Calculated properties

Compound & Space group & Theory & DOS at E$_{F}$ [per eV per atom] \\
\hline
Fe$_{3}$SnV$_{2}$(PO$_{4}$)$_{6}$ & #1 & r²SCAN+U & 0.25 \\
Ti$_{3}$Bi & #11 & r²SCAN & 1.02 \\
HfSiS & #129 & r²SCAN & 0.12 \\
Hf3V4Fe2 & P-1 & r²SCAN & 0.68 \\
SrMg$_{2}$Zn$_{4}$ & #139 & r²SCAN & 0.23 \\
Au8ZnIn2 & Immm & r²SCAN & 0.28 \\
V$_{2}$Mo & #139 & r²SCAN & 1.21 \\
RbMo3Se3 & P6_3/m & r²SCAN & 0.011 \\